[PBEsol] Sr2Ca4TeSeS4 [C2]: mean electronic relative permittivity = 5.514, long-wavelength refractive index (mean over directions) = 2.348
[PBEsol] ZnBe₂MgSeS₃ [Cm]: mean electronic relative permittivity = 5.490, long-wavelength refractive index (mean over directions) = 2.343
[PBEsol] AlInN₂ [P4̄m2], pressure: 3 GPa (remark: doubtful): mean electronic relative permittivity = 6.268, mean lattice thermal conductivity at 300 K = 112.1 W/(m K), lattice thermal conductivity across the c axis at 300 K = 126.4 W/(m K), lattice thermal conductivity along the c axis at 300 K = 83.43 W/(m K), mean lattice thermal conductivity at 300 K with a single isotope of each element = 113.5 W/(m K), long-wavelength refractive index (mean over directions) = 2.504
[r²SCAN+D3(BJ)-ATM] LiClF₄ [I4̄]: mean electronic relative permittivity = 2.288, long-wavelength refractive index (mean over directions) = 1.513, birefringence (extraordinary less ordinary index) = -0.311
[r²SCAN] CdZn₃Be₂Se₃STe₂ [P1]: mean electronic relative permittivity = 6.561, long-wavelength refractive index (mean over directions) = 2.561
[PBEsol] HfBaN₂ [I4̄2d]: mean electronic relative permittivity = 6.542, long-wavelength refractive index (mean over directions) = 2.558, birefringence (extraordinary less ordinary index) = -0.123
[r²SCAN] anatase (titania), under +1.5% shear between [001] and [100]: mean electronic relative permittivity = 6.014, long-wavelength refractive index (mean over directions) = 2.452 [experiment: unstrained TiO2 (anatase, I41/amd): electronic permittivity 6.25 (at 600 nm), refractive index 2.5612 (at 589.3 nm)]
[r²SCAN] BaMgTeSe [Pm]: mean electronic relative permittivity = 6.012, long-wavelength refractive index (mean over directions) = 2.452
[PBEsol] Si₃GeS₄Se₄ [P1]: mean electronic relative permittivity = 6.415, long-wavelength refractive index (mean over directions) = 2.533
[PBEsol] CdBeO₂ [Pmc2₁] (remark: doubtful): mean electronic relative permittivity = 4.827, long-wavelength refractive index (mean over directions) = 2.197
[r²SCAN] SnGe₂Te₆ [C2/c] (remark: doubtful): mean electronic relative permittivity = 10.48, long-wavelength refractive index (mean over directions) = 3.238
[r²SCAN+D3(BJ)] SnRaLiNaSe₄ [I4̄]: mean electronic relative permittivity = 5.041, long-wavelength refractive index (mean over directions) = 2.245, birefringence (extraordinary less ordinary index) = -0.012